DFT results

Task: estimate the r2SCAN+rVV10 result for a fcc Co (100)/Bi2SiO5 (100) stack.
Answer: shortest distance across 1.99 Å

Task: estimate the r2SCAN result for La3AsO3 (C2/m, No. 12).
Answer: rms displacement along one axis at 298 K (La) 0.086 Å, rms displacement along one axis at 298 K (As) 0.099 Å and rms displacement along one axis at 298 K (O) 0.096 Å

Task: estimate the HSE06 result for Cu2PS4 (I-42m, No. 121).
Answer: calculated band gap 0.00 eV

Task: estimate the PET-OMat-S (machine-learned potential) result for ordered In2Ga0.5Al0.5Pd (P-6m2, No. 187) (remark: without LO-TO splitting).
Answer: highest zone-center phonon 220 cm⁻¹